DFT results

Cd3MgTe4 [Amm2] by r2SCAN+rVV10 => constant-volume heat capacity at 50 K 98.4 J/(mol K), constant-volume heat capacity at 100 K 154.4 J/(mol K), constant-volume heat capacity at 200 K 185.6 J/(mol K), constant-volume heat capacity at 298 K 192.8 J/(mol K), constant-volume heat capacity at 600 K 197.6 J/(mol K), constant-volume heat capacity at 1000 K 199.2 J/(mol K)
WFe2O6 [Pbcn] by r2SCAN+U => constant-volume heat capacity at 50 K 18.9 J/(mol K), constant-volume heat capacity at 100 K 60.3 J/(mol K), constant-volume heat capacity at 200 K 130.5 J/(mol K), constant-volume heat capacity at 298 K 168.3 J/(mol K), constant-volume heat capacity at 600 K 207.0 J/(mol K), constant-volume heat capacity at 1000 K 217.8 J/(mol K)
CsRb2Bi [Fm-3m] by r2SCAN+rVV10 => constant-volume heat capacity at 50 K 80.0 J/(mol K), constant-volume heat capacity at 100 K 94.0 J/(mol K), constant-volume heat capacity at 200 K 98.4 J/(mol K), constant-volume heat capacity at 298 K 99.2 J/(mol K), constant-volume heat capacity at 600 K 99.6 J/(mol K), constant-volume heat capacity at 1000 K 99.6 J/(mol K)
Mo2NaK3O8 [C2/c] by r2SCAN meta-GGA => constant-volume heat capacity at 50 K 94 J/(mol K), constant-volume heat capacity at 100 K 174 J/(mol K), constant-volume heat capacity at 200 K 245 J/(mol K), constant-volume heat capacity at 298 K 279 J/(mol K), constant-volume heat capacity at 600 K 323 J/(mol K), constant-volume heat capacity at 1000 K 339 J/(mol K)
Sr2FeNbO6 (strontium iron niobate) [P21/c] by r2SCAN+U => constant-volume heat capacity at 50 K 36 J/(mol K), constant-volume heat capacity at 100 K 95 J/(mol K), constant-volume heat capacity at 200 K 168 J/(mol K), constant-volume heat capacity at 298 K 202 J/(mol K), constant-volume heat capacity at 600 K 235 J/(mol K), constant-volume heat capacity at 1000 K 244 J/(mol K)
RhCuGeS4 [Imma] by r2SCAN meta-GGA => constant-volume heat capacity at 50 K 25.9 J/(mol K), constant-volume heat capacity at 100 K 74.9 J/(mol K), constant-volume heat capacity at 200 K 133.0 J/(mol K), constant-volume heat capacity at 298 K 153.3 J/(mol K), constant-volume heat capacity at 600 K 168.7 J/(mol K), constant-volume heat capacity at 1000 K 172.2 J/(mol K)
Ru2EuSi2 [I4/mmm] by r2SCAN meta-GGA => constant-volume heat capacity at 50 K 27.0 J/(mol K), constant-volume heat capacity at 100 K 61.5 J/(mol K), constant-volume heat capacity at 200 K 97.5 J/(mol K), constant-volume heat capacity at 298 K 110.5 J/(mol K), constant-volume heat capacity at 600 K 121.0 J/(mol K), constant-volume heat capacity at 1000 K 123.5 J/(mol K)
IrNiSbO6 [P42nm] by r2SCAN+U => constant-volume heat capacity at 50 K 16.2 J/(mol K), constant-volume heat capacity at 100 K 56.7 J/(mol K), constant-volume heat capacity at 200 K 123.3 J/(mol K), constant-volume heat capacity at 298 K 162.0 J/(mol K), constant-volume heat capacity at 600 K 204.3 J/(mol K), constant-volume heat capacity at 1000 K 216.9 J/(mol K)
PuH2CP2O6 [C2/m] by r2SCAN meta-GGA => constant-volume heat capacity at 50 K 28 J/(mol K), constant-volume heat capacity at 100 K 70 J/(mol K), constant-volume heat capacity at 200 K 130 J/(mol K), constant-volume heat capacity at 298 K 170 J/(mol K), constant-volume heat capacity at 600 K 236 J/(mol K), constant-volume heat capacity at 1000 K 266 J/(mol K)
Rb3Co(CN)6 (rubidium hexacyanocobaltate(III)) [P21/c] by r2SCAN meta-GGA => constant-volume heat capacity at 50 K 107 J/(mol K), constant-volume heat capacity at 100 K 174 J/(mol K), constant-volume heat capacity at 200 K 254 J/(mol K), constant-volume heat capacity at 298 K 296 J/(mol K), constant-volume heat capacity at 600 K 341 J/(mol K), constant-volume heat capacity at 1000 K 366 J/(mol K)
Cs2Ge2S5 [C2/c] by r2SCAN+rVV10 => constant-volume heat capacity at 50 K 86.4 J/(mol K), constant-volume heat capacity at 100 K 137.7 J/(mol K), constant-volume heat capacity at 200 K 186.3 J/(mol K), constant-volume heat capacity at 298 K 204.3 J/(mol K), constant-volume heat capacity at 600 K 218.7 J/(mol K), constant-volume heat capacity at 1000 K 222.3 J/(mol K)
BaMoO4 [I41/amd] by r2SCAN meta-GGA => constant-volume heat capacity at 50 K 36.6 J/(mol K), constant-volume heat capacity at 100 K 69.0 J/(mol K), constant-volume heat capacity at 200 K 100.2 J/(mol K), constant-volume heat capacity at 298 K 115.8 J/(mol K), constant-volume heat capacity at 600 K 137.4 J/(mol K), constant-volume heat capacity at 1000 K 144.6 J/(mol K) [lab value: BaMoO4 (I41/a): heat capacity 114.7 J/(mol K) (298 K)]
ZnLiKO2 [C2/m] by r2SCAN meta-GGA => constant-volume heat capacity at 50 K 18.5 J/(mol K), constant-volume heat capacity at 100 K 47.0 J/(mol K), constant-volume heat capacity at 200 K 83.5 J/(mol K), constant-volume heat capacity at 298 K 101.5 J/(mol K), constant-volume heat capacity at 600 K 118.0 J/(mol K), constant-volume heat capacity at 1000 K 122.0 J/(mol K)
BeZnTe2 [Pmn21] by r2SCAN+rVV10 => constant-volume heat capacity at 50 K 32.4 J/(mol K), constant-volume heat capacity at 100 K 58.8 J/(mol K), constant-volume heat capacity at 200 K 81.2 J/(mol K), constant-volume heat capacity at 298 K 89.6 J/(mol K), constant-volume heat capacity at 600 K 96.8 J/(mol K), constant-volume heat capacity at 1000 K 98.8 J/(mol K)
CsOH (cesium hydroxide) [Pnma] by r2SCAN meta-GGA => constant-volume heat capacity at 50 K 26.7 J/(mol K), constant-volume heat capacity at 100 K 40.2 J/(mol K), constant-volume heat capacity at 200 K 48.9 J/(mol K), constant-volume heat capacity at 298 K 54.3 J/(mol K), constant-volume heat capacity at 600 K 62.1 J/(mol K), constant-volume heat capacity at 1000 K 66.0 J/(mol K) [lab value: CsOH (Cmcm): heat capacity 16.22 cal/(mol K) (298 K)]
Rb2P2S6 [Immm] by r2SCAN+rVV10 => constant-volume heat capacity at 50 K 85 J/(mol K), constant-volume heat capacity at 100 K 139 J/(mol K), constant-volume heat capacity at 200 K 192 J/(mol K), constant-volume heat capacity at 298 K 216 J/(mol K), constant-volume heat capacity at 600 K 239 J/(mol K), constant-volume heat capacity at 1000 K 246 J/(mol K)
CdMg2Se3 [Cc] by r2SCAN+rVV10 => constant-volume heat capacity at 50 K 50.4 J/(mol K), constant-volume heat capacity at 100 K 93.0 J/(mol K), constant-volume heat capacity at 200 K 129.0 J/(mol K), constant-volume heat capacity at 298 K 139.2 J/(mol K), constant-volume heat capacity at 600 K 147.0 J/(mol K), constant-volume heat capacity at 1000 K 148.8 J/(mol K)
Cr2Ba2CsF11 [I4/mmm] by r2SCAN+U => constant-volume heat capacity at 50 K 99 J/(mol K), constant-volume heat capacity at 100 K 192 J/(mol K), constant-volume heat capacity at 200 K 296 J/(mol K), constant-volume heat capacity at 298 K 342 J/(mol K), constant-volume heat capacity at 600 K 382 J/(mol K), constant-volume heat capacity at 1000 K 394 J/(mol K)
Hg3S2F2 [I213] by r2SCAN meta-GGA => constant-volume heat capacity at 50 K 78.4 J/(mol K), constant-volume heat capacity at 100 K 119.7 J/(mol K), constant-volume heat capacity at 200 K 153.3 J/(mol K), constant-volume heat capacity at 298 K 163.8 J/(mol K), constant-volume heat capacity at 600 K 171.5 J/(mol K), constant-volume heat capacity at 1000 K 173.6 J/(mol K)
In2FeO4 [I41/amd] by r2SCAN+U => constant-volume heat capacity at 50 K 23.8 J/(mol K), constant-volume heat capacity at 100 K 59.5 J/(mol K), constant-volume heat capacity at 200 K 114.8 J/(mol K), constant-volume heat capacity at 298 K 140.7 J/(mol K), constant-volume heat capacity at 600 K 165.2 J/(mol K), constant-volume heat capacity at 1000 K 170.8 J/(mol K)
Mn3Tl2Cl8 [C2/m] by r2SCAN+U+rVV10 => constant-volume heat capacity at 50 K 133 J/(mol K), constant-volume heat capacity at 100 K 231 J/(mol K), constant-volume heat capacity at 200 K 294 J/(mol K), constant-volume heat capacity at 298 K 309 J/(mol K), constant-volume heat capacity at 600 K 321 J/(mol K), constant-volume heat capacity at 1000 K 322 J/(mol K)
NiCu2O4 [C2/c] by r2SCAN+U => constant-volume heat capacity at 50 K 14.7 J/(mol K), constant-volume heat capacity at 100 K 49.0 J/(mol K), constant-volume heat capacity at 200 K 101.5 J/(mol K), constant-volume heat capacity at 298 K 130.9 J/(mol K), constant-volume heat capacity at 600 K 161.0 J/(mol K), constant-volume heat capacity at 1000 K 169.4 J/(mol K)
HgC3NH4Cl2 [P-1] by r2SCAN+rVV10 => constant-volume heat capacity at 50 K 54 J/(mol K), constant-volume heat capacity at 100 K 87 J/(mol K), constant-volume heat capacity at 200 K 119 J/(mol K), constant-volume heat capacity at 298 K 140 J/(mol K), constant-volume heat capacity at 600 K 190 J/(mol K), constant-volume heat capacity at 1000 K 226 J/(mol K)
Rb2Zr(IO3)6 [R-3] by r2SCAN meta-GGA => constant-volume heat capacity at 50 K 157 J/(mol K), constant-volume heat capacity at 100 K 294 J/(mol K), constant-volume heat capacity at 200 K 448 J/(mol K), constant-volume heat capacity at 298 K 529 J/(mol K), constant-volume heat capacity at 600 K 624 J/(mol K), constant-volume heat capacity at 1000 K 653 J/(mol K)